First-principles data

compound; space group; theory; Eb (hydrogenic donor) [meV]; donor Bohr radius [angstrom]; effective static dielectric constant seen by a point charge
strontium scandium oxide Sr₃Sc₂O₆; No. 139; r2SCAN; 138.1; 2.8; 23.5